Simulation summary

At the r2SCAN+rVV10 level, Ba<sub>2</sub>GeTe<sub>2</sub>F<sub>2</sub> in P-4m2, no. 115 shows a theoretical min. direct gap (incl. SOC) of 1.29 eV. At the r2SCAN+U level, Ca<sub>2</sub>TiVO<sub>6</sub> in P2<sub>1</sub>/c, no. 14 shows a theoretical smallest valence-to-conduction band separation at the same k-point of 0.78 eV. According to DFT (r2SCAN), Ag2Ga8Al in C2/m has a principal component of the electric field gradient at the silver site of 5.54 ×10²¹ V/m², an EFG asymmetry (Ag) of 0.56, a principal component of the electric field gradient at the aluminum site of -0.95 ×10²¹ V/m², an EFG asymmetry (Al) of 0.48, an Al NQCC (absolute value) of 3.36 MHz and a position of the highest-frequency peak in the aluminum NQR spectrum of 0.967 MHz. At the DFT (r2SCAN) level, In3Ga2Sn2 in C2/m shows a hyperbolic window width of 0.00 eV and a mean imaginary dielectric constant ε₂ due to interband transitions at wavelengths of 800 to 2500 nm of 81. According to hybrid DFT (HSE06), Y dopant on the interfacial Ni site of the NiSi(001)/Si(001) contact (1.12×10¹⁴/cm²) (remark: another sort of site lies lower; an idealized interface; the same calculation in r2SCAN failed its lab check) has a ΔSBH for electrons (doped − undoped) of -0.28 eV. At the DFT (r2SCAN) level, TiMoC<sub>2</sub> in P6<sub>3</sub>/mmc, no. 194 shows an E<sub>f</sub> of -0.63 eV per atom. At the DFT (r2SCAN) level, K<sub>3</sub>GeBS<sub>5</sub> in P-1, no. 2 shows a volumetric mass density of 1.98 g/cm3, an energy relative to competing phases of 42 meV atom⁻¹ and an atomisation energy per atom of 3.77 eV per atom. According to DFT (r2SCAN), Gd<sub>2</sub>Ni<sub>2</sub>Sn in Cmmm, no. 65 has a Gd-5d N(E<sub>F</sub>) per eV per Gd atom of 0.59, a Gd-4f N(E<sub>F</sub>) per eV per Gd atom of 0.038, a Ni-3d N(E<sub>F</sub>) per eV per Ni atom of 0.54, a Sn-5s N(E<sub>F</sub>) per eV per Sn atom of 0.039 and a Sn-5p N(E<sub>F</sub>) per eV per Sn atom of 0.54.